Calculated properties

formula; functional; remark; interlayer binding energy per unit area [meV/Å²]; interlayer distance [angstrom]; interlayer dipole step [eV]
Mo0.25W0.75Te2 on HfS2; r2SCAN+rVV10; unreliable, as it has next to no gap; 15.79; 3.595; -0.166